DFT results

Within rev-vdW-DF2, triclinic S1 Te1 Tl1 in P1 is found to have a cell volume (Z = 2) of 183.6 Å³.

MnP-type PdGe in Pnma was studied in OFR2, where its cell volume equals 127.0 Å³, its number of atoms in the cell equals 8 and its volume per atom equals 15.87 Å³.

Within r2SCAN+rVV10, (SF3)(BF4) in P63mc is found to have a cell volume of 277.4 Å³ and a number of atoms in the cell of 18.

Within PBE, trigonal Al1 Ga5 N6 in P3m1 is found to have a cell volume of 139.0 Å³ and a number of atoms in the cell of 12.

Within PBEsol, tetragonal Hf1 S4 Zr1 in P-4m2 is found to have a cell volume of 119.2 Å³ and a number of formula units Z of 1.

Within PET-MAD-S 1.6 (machine-learned potential), rhombohedral Bi1 Cs2 I6 In1 in R3 (remark: doubtful) is found to have a cell volume (hexagonal axes, Z = 3) of 1466 Å³.

Within rVV10, rhombohedral Bi1 Ge2 Sb1 Te5 in R3m is found to have a cell volume (hexagonal axes) of 888.7 Å³ and a number of formula units Z of 3.

Within PBEsol, orthorhombic C5 Si2 Sn1 in Amm2 is found to have a cell volume (Z = 2) of 203.4 Å³.